Formula & Space group & Functional & Result \\
\hline
MgPd2Zn & I4/mmm & r²SCAN & width of the hyperbolic energy window 0.00 eV; chroma C* 9; L* colour parameter 82; redness (a*) 2; b* 8; plasma energy (minimum over polarisation directions) 5.98 eV \\
PtZnAl & F-43m & r²SCAN & width of the hyperbolic energy window 0.00 eV; chroma C* 12; L* colour parameter 93; redness (a*) -1; b* 12; plasma energy (minimum over polarisation directions) 8.18 eV \\
CaPb & Pm-3m & r²SCAN & width of the hyperbolic energy window 0.00 eV; plasma energy (minimum over polarisation directions) 7.26 eV \\
SrRh2Ga2 & Fddd & r²SCAN & width of the hyperbolic energy window 0.00 eV; chroma C* 2; L* colour parameter 77; redness (a*) 0.00; b* 2; total solar absorptance of a smooth, flat surface 46 % \\
MgAl6Si4 & R-3c & r²SCAN & width of the hyperbolic energy window 0.00 eV; chroma C* 1; L* colour parameter 93; redness (a*) -1; b* 1; plasma energy (minimum over polarisation directions) 3.74 eV \\
Nb$_5$Se$_4$ & I4/m & r²SCAN & width of the hyperbolic energy window 0.00 eV; chroma C* 2; L* colour parameter 76; redness (a*) 1; b* 2; plasma energy (minimum over polarisation directions) 2.77 eV \\
Pd$_3$ZnSb$_8$ & R$\bar{3}$ & r²SCAN & width of the hyperbolic energy window 0.00 eV; chroma C* 2; L* colour parameter 83; redness (a*) -1; b* -1; plasma energy (minimum over polarisation directions) 3.84 eV \\
niobium diarsenide (NbAs$_2$) & C2/m & r²SCAN & width of the hyperbolic energy window 0.00 eV; chroma C* 1; L* colour parameter 75; redness (a*) 1; b* -1; total solar absorptance of a smooth, flat surface 52 % \\
ScZrSi$_4$ & Amm2 & r²SCAN & width of the hyperbolic energy window 0.00 eV; chroma C* 4; L* colour parameter 79; redness (a*) 0.00; b* 4; plasma energy (minimum over polarisation directions) 2.81 eV \\
IrPd$_6$Pt$_9$P$_2$ & Cm & r²SCAN & width of the hyperbolic energy window 0.00 eV; chroma C* 4; L* colour parameter 85; redness (a*) 1; b* 4; plasma energy (minimum over polarisation directions) 2.35 eV \\
LiCaCd & Cmcm & r²SCAN & width of the hyperbolic energy window 0.00 eV; chroma C* 5; L* colour parameter 90; redness (a*) -2; b* 4; plasma energy (minimum over polarisation directions) 3.43 eV \\